First-principles data

We ran r2SCAN on ordered Hf0.5Zr2.5N2 (space group C2/m) and found that its resistivity at 300 K is 54.1 μΩ cm.
We ran r2SCAN+U on Fe3 Ni1 O24 P6 Sn2 (space group R3) and found that its sizes of spin moments (with spin-orbit coupling, Ni) is 1.72 μB and its net spin moment (with spin-orbit coupling) is 2.00 μB per formula unit.